Computed values

Compound & Symmetry & Functional & Result \\
\hline
RbRhSe$_{2}$ & R$\bar{3}$m & r2SCAN shifted to the HSE06 gap & computed E$_{onset}$ − E$_{g}$ 0.10 eV; lowest photon energy with direct absorption coefficient α$_{dir}$ ≥ 10 μm⁻¹ 2.18 eV; α$_{dir}$(589 nm) 6.2 per μm; ideal solar cell efficiency for a 0.5 μm thick absorber with direct absorption only 23.6 % \\
LiPdH2F8 & P-1 & r2SCAN+rVV10 shifted to the HSE06 gap & computed E$_{onset}$ − E$_{g}$ 0.10 eV; lowest photon energy with direct absorption coefficient α$_{dir}$ ≥ 10 μm⁻¹ 1.72 eV; ideal solar cell efficiency for a 0.5 μm thick absorber with direct absorption only 23.2 % \\
Ba$_{2}$CdTe$_{3}$ & Pnma & r2SCAN+rVV10 shifted to the HSE06 gap & computed E$_{onset}$ − E$_{g}$ 0.21 eV; lowest photon energy with direct absorption coefficient α$_{dir}$ ≥ 10 μm⁻¹ 2.93 eV; α$_{dir}$(589 nm) 0.00 per μm; ideal solar cell efficiency for a 0.5 μm thick absorber with direct absorption only 13.5 % \\
RbUI$_{2}$Br$_{8}$ & P$\bar{1}$ & r2SCAN+rVV10 shifted to the HSE06 gap & computed E$_{onset}$ − E$_{g}$ 0.08 eV; lowest photon energy with direct absorption coefficient α$_{dir}$ ≥ 10 μm⁻¹ 3.14 eV; α$_{dir}$(589 nm) 0.00 per μm; ideal solar cell efficiency for a 0.5 μm thick absorber with direct absorption only 17.3 % \\
Yb4Mg3H14 & P-62m & r2SCAN shifted to the HSE06 gap & computed E$_{onset}$ − E$_{g}$ 0.02 eV; lowest photon energy with direct absorption coefficient α$_{dir}$ ≥ 10 μm⁻¹ 2.42 eV; α$_{dir}$(589 nm) 0.00 per μm; ideal solar cell efficiency for a 0.5 μm thick absorber with direct absorption only 14.6 % \\
C$_{13}$H$_{8}$BrN$_{3}$O & P$\bar{1}$ & r2SCAN+rVV10 shifted to the HSE06 gap & computed E$_{onset}$ − E$_{g}$ 0.00 eV; lowest photon energy with direct absorption coefficient α$_{dir}$ ≥ 10 μm⁻¹ 3.41 eV; α$_{dir}$(589 nm) 0.00 per μm; ideal solar cell efficiency for a 0.5 μm thick absorber with direct absorption only 1.8 % \\
Ba$_{2}$Ag$_{2}$SeS$_{2}$ & C2/m & r2SCAN+rVV10 shifted to the HSE06 gap & computed E$_{onset}$ − E$_{g}$ 0.20 eV; lowest photon energy with direct absorption coefficient α$_{dir}$ ≥ 10 μm⁻¹ 2.83 eV; α$_{dir}$(589 nm) 0.40 per μm; ideal solar cell efficiency for a 0.5 μm thick absorber with direct absorption only 17.2 % \\
C$_{11}$H$_{15}$ClN$_{2}$O$_{2}$ & P2$_{1}$/m & r2SCAN+rVV10 shifted to the HSE06 gap & computed E$_{onset}$ − E$_{g}$ 0.06 eV; lowest photon energy with direct absorption coefficient α$_{dir}$ ≥ 10 μm⁻¹ 2.72 eV; α$_{dir}$(589 nm) 0.00 per μm; ideal solar cell efficiency for a 0.5 μm thick absorber with direct absorption only 7.8 % \\
trigonal Mn$_{2}$Sb$_{2}$O$_{7}$ & - & r2SCAN+U shifted to the HSE06 gap & computed E$_{onset}$ − E$_{g}$ 1.77 eV; lowest photon energy with direct absorption coefficient α$_{dir}$ ≥ 10 μm⁻¹ 4.99 eV; α$_{dir}$(589 nm) 0.00 per μm; ideal solar cell efficiency for a 0.5 μm thick absorber with direct absorption only 2.4 % \\
chalcopyrite ZnGeAs$_{2}$ & - & r2SCAN shifted to the HSE06 gap & computed E$_{onset}$ − E$_{g}$ 0.12 eV; lowest photon energy with direct absorption coefficient α$_{dir}$ ≥ 10 μm⁻¹ 2.13 eV; α$_{dir}$(589 nm) 9.0 per μm; ideal solar cell efficiency for a 0.5 μm thick absorber with direct absorption only 28.3 % \\
GdH$_{2}$Br & R$\bar{3}$m & r2SCAN+rVV10 shifted to the HSE06 gap & computed E$_{onset}$ − E$_{g}$ 0.45 eV; lowest photon energy with direct absorption coefficient α$_{dir}$ ≥ 10 μm⁻¹ 3.39 eV; α$_{dir}$(589 nm) 0.00 per μm; ideal solar cell efficiency for a 0.5 μm thick absorber with direct absorption only 4.4 % \\
NaLiPo & P4/nmm & r2SCAN shifted to the HSE06 gap with spin–orbit coupling & computed E$_{onset}$ − E$_{g}$ 0.16 eV; lowest photon energy with direct absorption coefficient α$_{dir}$ ≥ 10 μm⁻¹ 2.78 eV; α$_{dir}$(589 nm) 5.1 per μm; ideal solar cell efficiency for a 0.5 μm thick absorber with direct absorption only 28.7 % \\